Simulation summary

formula & space group & case & theory & remark & result \\
\hline
wurtzite AlN & P63mc & Ca on Al's site next to a vacancy of Al & PBE0 & the host may rearrange around Ca_Al–v_Al(0); Ca_Al–v_Al can rearrange into a lower defect; v_Al can rearrange into a lower defect & complex binding energy for (Ca$_{Al}$–V$_{Al}$)[0] from Ca$_{Al}$[0] + V$_{Al}$[0] (energy released on pairing) 1.49 eV \\
zircon (ZrSiO$_{4}$) & - & silicon–oxygen divacancy & HSE06 & the host may rearrange around v_O–v_Si(+1); v_O–v_Si can rearrange into a lower defect; the host may rearrange around v_Si(-1); v_Si can rearrange into a lower defect & complex binding energy for (V$_{O}$–V$_{Si}$)[+1] from V$_{O}$[+2] + V$_{Si}$[-1] (energy released on pairing) 4.13 eV \\
α-aluminium oxide & - & defect pair of the O self-interstitial and a C-on-Al substitution & r2SCAN & - & complex binding energy for (C$_{Al}$–O$_{i}$)[+2] from C$_{Al}$[+1] + O$_{i}$[+1] (energy released on pairing) 1.24 eV; complex binding energy for (C$_{Al}$–O$_{i}$)[+1] from C$_{Al}$[+1] + O$_{i}$[0] (energy released on pairing) 0.93 eV; complex binding energy for (C$_{Al}$–O$_{i}$)[-1] from C$_{Al}$[+1] + O$_{i}$[-2] (energy released on pairing) 3.62 eV; complex binding energy for (C$_{Al}$–O$_{i}$)[-3] from C$_{Al}$[-1] + O$_{i}$[-2] (energy released on pairing) 2.46 eV \\
cubic Sc2O3 & Ia-3 & Mg on Sc's site next to a vacancy of Sc & HSE06 & Mg_Sc–v_Sc(+1) can rearrange into a lower defect; the host may rearrange around Mg_Sc–v_Sc(+1); the host may rearrange around v_Sc(+1) & complex binding energy for (Mg$_{Sc}$–V$_{Sc}$)[+1] from Mg$_{Sc}$[0] + V$_{Sc}$[+1] (energy released on pairing) 0.96 eV \\
alpha-quartz silicon(IV) oxide & - & defect pair of a Mg-on-Si substitution and a F-on-O substitution & HSE06 & the host may rearrange around F_O(0); the host may rearrange around Mg_Si(0) & complex binding energy for neutral pair from neutral constituents (energy released on pairing) 6.38 eV \\
h-boron nitride & P6$_{3}$/mmc, no. 194 & nitrogen–boron divacancy & PBE0 & the host may rearrange around v_B–v_N(-2); v_B can rearrange into a lower defect & complex binding energy for (V$_{B}$–V$_{N}$)[-2] from V$_{B}$[-2] + V$_{N}$[0] (energy released on pairing) 5.77 eV \\
ordered Hf$_{0.5}$Zr$_{0.5}$O$_{2}$ & Pc, no. 7 & defect pair of a H interstitial and an Al-on-Hf substitution, chemically ordered alloy & r2SCAN & - & complex binding energy for (Al$_{Hf}$–H$_{i}$)[+1] from Al$_{Hf}$[0] + H$_{i}$[+1] (energy released on pairing) 0.27 eV; complex binding energy for (Al$_{Hf}$–H$_{i}$)[0] from Al$_{Hf}$[-1] + H$_{i}$[+1] (energy released on pairing) 0.76 eV; complex binding energy for (Al$_{Hf}$–H$_{i}$)[-2] from Al$_{Hf}$[-1] + H$_{i}$[-1] (energy released on pairing) 0.00 eV \\
sinoite (disilicon dinitride oxide) & - & defect pair of a H interstitial and a vacancy on the O sublattice & HSE06 & the atom fills the vacancy & complex binding energy for (V$_{O}$–H$_{i}$)[+1] from V$_{O}$[0] + H$_{i}$[+1] (energy released on pairing) 0.82 eV \\
α-quartz GeO2 & P3121 & Hf on Ge's site next to a vacancy of O & HSE06 & - & complex binding energy for (Hf$_{Ge}$–V$_{O}$)[+2] from Hf$_{Ge}$[0] + V$_{O}$[+2] (energy released on pairing) 1.05 eV; complex binding energy for (Hf$_{Ge}$–V$_{O}$)[0] from Hf$_{Ge}$[0] + V$_{O}$[0] (energy released on pairing) -0.53 eV \\
β-Si3N4 & P63/m & Mg on Si's site next to Mg on Si's site & PBE0 & the host may rearrange around Mg_Si–Mg_Si(0) & complex binding energy for (Mg$_{Si}$–Mg$_{Si}$)[0] from Mg$_{Si}$[0] + Mg$_{Si}$[0] (energy released on pairing) 1.83 eV \\
bixbyite indium sesquioxide & - & defect pair of a Ti-on-In substitution and a N-on-O substitution & r2SCAN & - & complex binding energy for (N$_{O}$–Ti$_{In}$)[+3] from N$_{O}$[+2] + Ti$_{In}$[+1] (energy released on pairing) 0.20 eV; complex binding energy for (N$_{O}$–Ti$_{In}$)[+2] from N$_{O}$[+1] + Ti$_{In}$[+1] (energy released on pairing) 0.66 eV; complex binding energy for (N$_{O}$–Ti$_{In}$)[0] from N$_{O}$[-1] + Ti$_{In}$[+1] (energy released on pairing) 0.57 eV \\
Si (elemental silicon) & - & defect pair of a substitutional Ge impurity and a substitutional As impurity & r2SCAN & - & complex binding energy for (As$_{Si}$–Ge$_{Si}$)[+1] from As$_{Si}$[+1] + Ge$_{Si}$[0] (energy released on pairing) 0.01 eV \\